Computed values

Task: estimate the HSE06 result for KYP2O7 [Cmcm].
Answer: calculated band gap 7.1 eV

Task: estimate the optB86b-vdW result for CrSb2 [Pnnm].
Answer: calculated band gap 0.0 eV
In experiments on it, the band gap is 0.14 eV (200 to 260 K, thermal gap, resistivity versus temperature).

Q: What does HSE06 give for tetragonal CdLiRbSe2 [I-4m2]?
A: The calculated band gap is 2.5 eV.

Task: estimate the HSE06 result for monoclinic As2Ba [Pc].
Answer: calculated band gap 0.8 eV